Compound; Symmetry; System; Method; Remark; Result
alpha-silicon nitride; #159; oxygen interstitial; DFT-HSE06; -; "(1+/0) donor level above the valence band 0.87 eV; (1+/0) donor level below the conduction band 5.27 eV; (0/2-) transition level above the valence band 2.60 eV; (0/2-) transition level below the conduction band 3.53 eV"
AlZnAgSe3; #1; -; DFT-r2SCAN; -; "lattice constant a 3.995 Å; b 5.918 Å; c-axis lattice parameter 7.066 Å; mass per unit volume 5.036 g/cc; average nearest-neighbor distance 2.431 Å; average distance between Al and its 4 nearest neighbours 2.412 Å"
RbNaMgCl4; P21/m; -; r²SCAN+SOC; -; "energy separation of the spin-split valence bands 0.00 meV; valence-band spin-splitting constant 0.00 eV Å; conduction-electron spin splitting 0.00 meV; conduction band spin splitting parameter αc 0.00 eV Å"
TlZn4Sb3O12; R3; -; DFT-HSE06; -; computed energy gap 3.30 eV
Ca2NiIr3; R-3m; -; DFT-r2SCAN; -; "intraband plasma frequency 3.90 eV; RMS Fermi velocity 4.26 ×10⁵ m/s; ρ0 × λ 15.6 ×10⁻¹⁶ Ω m²; lowest plasma frequency ωp 2.86 eV; max. plasma freq. 4.33 eV; best-axis ρλ 13.0 ×10⁻¹⁶ Ω m²"
PtSn2S6; #12; -; r²SCAN+D3(BJ); -; cell volume per atom 21.6 A^3/atom
TiBC; #194; in the ScBC lattice; DFT-PBEsol; doubtful; "ρph(300 K) in the ab plane 57.67 μΩ·cm; phonon-induced electrical resistivity in the c direction at 300 K 55.22 μΩ·cm; total EPC strength λ 2.160; electronic mean free path at T = 300 K 1.345 nm"
InGa2Rh; #119; -; DFT-PBEsol; -; wavenumber of the lowest-lying optical phonon at the Brillouin zone centre (negative if imaginary) 47.50 cm-1
CdCuAgSiTe4; #82; -; r²SCAN+SOC; The undoped crystal's own electrons and holes change the coefficient by 10 μV/K or more up to 10¹⁸ per cm³ at 600 K and up to 10¹⁹ at 900 K, and the second set's often at heavier doping and lower temperature too. Those values, of which some even have their sign reversed, hang on the gap, and on giving electrons and holes the same relaxation time. r2SCAN usually makes a gap too narrow. HSE06 gives these bands a gap of 0.96 eV; "undoped Seebeck coefficient α at 300 K (scattering rate ∝ DOS) -830 μV/K; undoped Seebeck coefficient α at 600 K (scattering rate ∝ DOS) -410 μV/K; undoped Seebeck coefficient α at 900 K (scattering rate ∝ DOS) -272 μV/K"
GaBiO3; #54; neutral oxygen vacancy, 8f (0.1, 0.23, 0.95), under oxygen-rich growth conditions; DFT-r2SCAN; -; E_f 4.05 eV
NiLa4Sb5; #129; -; r²SCAN+rVV10; -; "mass per unit volume 6.53 g/cc; ΔE vs. competing phases 67 meV per atom; E_coh per atom 4.78 eV per atom; electronic density of states at the Fermi level N(EF) 0.30 per eV per atom"
Hf2PbC; P63/mmc; -; DFT-HSE06; -; computed energy gap 0.00 eV